Calculated properties

MgCu₂ (Fd-3m, No. 227) | DFT (r2SCAN) | ρph(300 K) along the best-conducting direction (r2SCAN, SOC-corrected where applicable): 4.67 μΩ cm
Li4Cu2Ag3 (P-1) | DFT (r2SCAN) | ρph(300 K) along the best-conducting direction (r2SCAN, SOC-corrected where applicable): 7.03 μΩ cm
Pr3PS2 (Immm) | DFT (r2SCAN) | ρph(300 K) along the best-conducting direction (r2SCAN, SOC-corrected where applicable): 17.09 μΩ cm